{"compound": "C6Ge3Ta2Ti", "space_group": "P3m1", "method": "PBEsol+DMFT", "electronic heat capacity coefficient γ [mJ/(mol K²)]": 12.77}
{"compound": "GeNi3Si2Ti3", "space_group": "P-62m", "method": "r²SCAN", "energy above hull [meV/atom]": 62, "cohesive energy [eV/atom]": 5.35, "states at Fermi level [per eV per atom]": 0.59, "unenhanced Sommerfeld coefficient [mJ/(mol K²)]": 12.60, "density [g/cm³]": 6.25}